Computed values

compound; space group; method; result
Pb2MnAlO2(BO3)2; P21/c; r2SCAN+U; "E_hull 0.0 meV per atom; density 6.32 g/cm3; formation energy per atom including spin-orbit coupling -2.332 eV/atom"
hafnium zirconium nickel arsenide (Hf2ZrNi4As4); Pm; DFT-r2SCAN; "shortest Ni–As bond length 2.34 Å; shortest Zr–As bond length 2.60 Å; shortest Hf–As bond length 2.72 Å"